Calculated properties

CaTi5O11 (space group Pnma, No. 62) by r2SCAN, harmonic => highest r2SCAN phonon frequency 922 cm⁻¹, r2SCAN frequency of the softest primitive-cell-doubling mode (negative when imaginary) 39.7 cm⁻¹, upper-to-lower edge frequency ratio of the lowest phonon band gap (r2SCAN, 1 if no gap) 1
SrO2 (space group I4/mmm, No. 139) by r2SCAN, harmonic => highest r2SCAN phonon frequency 929 cm⁻¹, lowest cell-doubling phonon frequency (r2SCAN, negative if imaginary) 17 cm⁻¹, upper-to-lower edge frequency ratio of the lowest phonon band gap (r2SCAN, 1 if no gap) 2.3, r2SCAN harmonic volumetric specific heat at 298 K 2.541 MJ/(m³·K)